Computed values

Within r2SCAN+rVV10 with HSE06 band edges, ordered GaSb<sub>0.75</sub>As<sub>0.25</sub> (I-42m) is found to have a p type limit above valence band of -0.86 eV and a n type limit below conduction band of -0.28 eV.

Within r2SCAN+rVV10 with HSE06 band edges, ZnCd<sub>2</sub>Se<sub>2</sub>S (Cmc2<sub>1</sub>) is found to have a p type limit above valence band of -0.25 eV and a n type limit below conduction band of -0.55 eV.